r2SCAN+rVV10 with HSE06 band edges predicts that V vacancy in β-V2O5 (P21/m) (site 2e at 0.74 0.25 0.22) has a number of singly occupied orbitals in the +1 charge state of 0.00, a number of singly occupied orbitals in the 0 charge state of 1, a number of singly occupied orbitals in the -1 charge state of 2 and a number of singly occupied orbitals in the -5 charge state of 0.00.

r2SCAN+rVV10 with HSE06 band edges gives a missing nitrogen atom in C<sub>18</sub>H<sub>18</sub>Br<sub>2</sub>N<sub>2</sub> (#14) (remark: Its formation energy is below zero at every Fermi level, so either the crystal takes up this defect in bulk, or a competing phase that would limit it isn't listed) a number of singly occupied orbitals in the +1 charge state of 0.00, a number of singly occupied orbitals in the 0 charge state of 1 and a number of singly occupied orbitals in the -1 charge state of 0.00.

r2SCAN+rVV10 with HSE06 band edges gives a selenium substitutional on arsenic in Ca<sub>4</sub>As<sub>3</sub> (#55) (site 8i at 0.16 0.18 0.23) (remark: further charges may be stable) a number of singly occupied orbitals in the +1 charge state of 0.00 and a number of singly occupied orbitals in the 0 charge state of 1.

r2SCAN with HSE06 band edges predicts that a fluorine substitutional on oxygen in delta′-SrSiO<sub>3</sub> (site 4e at 0.4 0.63 0.55) has a number of singly occupied orbitals in the +1 charge state of 0.00, a number of singly occupied orbitals in the 0 charge state of 1 and a number of singly occupied orbitals in the -1 charge state of 0.00.